DFT results

We ran r2SCAN+D3(BJ) on VZr₂Pt₂S₁₀ [P3̄m1] and found that its conventional cell volume is 299.4 Å³ and its number of atoms in the cell is 15.